Simulation summary

LDA gives the hafnium sulfide HfS2 [R-3m, No. 166] a volume of the conventional unit cell (hexagonal axes) of 193.5 Å³, a number of atoms in the cell of 9 and a volume per atom of 21.50 Å³. r2SCAN gives the copper tantalum niobium selenide Cu6TaNbSe8 [F-43m, No. 216] a volume of the conventional unit cell of 1454 Å³ and a number of formula units Z of 4. r2SCAN gives PdTl intermetallic [P213, No. 198] a volume of the conventional unit cell (8 atoms) of 156.1 Å³ and a volume per atom of 19.51 Å³. r2SCAN+U predicts that KCaMoF5 [Pmmm] has a volume of the conventional unit cell (8 atoms) of 161.4 Å³. r2SCAN predicts that Y2Zn2Pb intermetallic [P4/mbm, No. 127] has a volume of the conventional unit cell (Z = 2) of 231.9 Å³. HSE06 predicts that Na2ZnSnCl6 [R3] has a volume of the conventional unit cell (hexagonal axes, Z = 3) of 770.8 Å³. PBE predicts that SiSn [R-3m, No. 166] has a volume of the conventional unit cell (hexagonal axes) of 337.0 Å³ and a number of formula units Z of 6. r2SCAN gives hcp Ta [P63/mmc] a volume of the conventional unit cell of 37.09 Å³, a number of atoms in the cell of 2 and a volume per atom of 18.54 Å³. PET-OMAD-S (machine-learned potential) predicts that the ruthenium molybdenum nitride RuMoN [I-4m2, No. 119] has a volume of the conventional unit cell (12 atoms) of 138.4 Å³ and a volume per atom of 11.53 Å³. PBEsol predicts that MgAs2O6 [C2/m, No. 12] has a volume of the conventional unit cell (18 atoms) of 224.0 Å³ and a volume per atom of 12.44 Å³. PET-OMAD-S+D3(BJ) (machine-learned potential) predicts that Sc3Ga2N5 [C2/m] has a volume of the conventional unit cell (20 atoms) of 205.3 Å³ and a volume per atom of 10.27 Å³. SevenNet-l3i5 (machine-learned potential) predicts that ordered Sc0.5In0.5N [Pmm2, No. 25] has a volume of the conventional unit cell (12 atoms) of 148.2 Å³. r2SCAN gives Hf2MnCo intermetallic [Fm-3m, No. 225] a volume of the conventional unit cell (16 atoms) of 248.6 Å³ and a volume per atom of 15.54 Å³. r2SCAN+rVV10 gives the silver gallium telluride AgGaTe2 [P3m1, No. 156] a volume of the conventional unit cell of 231.4 Å³, a number of formula units Z of 2 and a volume per atom of 28.92 Å³. PET-OMAD-S (machine-learned potential) gives TaMoRu2Ni2Si6 [Cm, No. 8] a volume of the conventional unit cell of 351.6 Å³ and a number of atoms in the cell of 24. r2SCAN+SOC predicts that the scandium germanide ScGe [P21/m, No. 11] has a volume of the conventional unit cell (Z = 2) of 76.22 Å³. MACE-MPA-0 (machine-learned potential) gives NbRu2Co3 [P3m1] a volume of the conventional unit cell (Z = 1) of 79.65 Å³ and a volume per atom of 13.28 Å³. r2SCAN+rVV10 gives Na3NdEr2Te6 [C2/m] a volume of the conventional unit cell (24 atoms) of 750.7 Å³ and a volume per atom of 31.28 Å³. r2SCAN+U gives the barium molybdenum fluoride BaMoF7 [P21/c, No. 14] a volume of the conventional unit cell (36 atoms) of 550.1 Å³ and a volume per atom of 15.28 Å³. PBE gives Sc3NiB2C2 [C2/m] a volume of the conventional unit cell (Z = 4) of 387.5 Å³. HSE06 predicts that ZnGaSbTe [R3m, No. 160] has a volume of the conventional unit cell (hexagonal axes) of 348.4 Å³, a number of formula units Z of 3 and a volume per atom of 29.03 Å³. r2SCAN gives the nickel tungsten oxide NiWO4 [P21/c, No. 14] a volume of the conventional unit cell (12 atoms) of 130.2 Å³ and a volume per atom of 10.85 Å³. r2SCAN+U gives the sodium thallium nickel fluoride NaTlNiF6 [P-31c, No. 163] a volume of the conventional unit cell (18 atoms) of 247.9 Å³. r2SCAN predicts that TiGe2O6 [C2/c, No. 15] has a volume of the conventional unit cell of 463.0 Å³ and a number of atoms in the cell of 36.